DFT results

According to r2SCAN+rVV10, monoclinic Cs₄P₄SiSn (C2, No. 5) has a magnetization M of 0.00 μB/atom.

At the r2SCAN, harmonic level, antifluorite Li₂Te shows an upper bound over lower bound of the lowest forbidden phonon frequency range (DFT-r2SCAN, 1 if there is none) of 2.08, a highest lattice vibrational frequency from the r2SCAN meta-GGA of 399 1/cm and a frequency of the lowest-lying optic mode at the Brillouin-zone centre (r²SCAN, imaginary taken as negative) of 250 1/cm.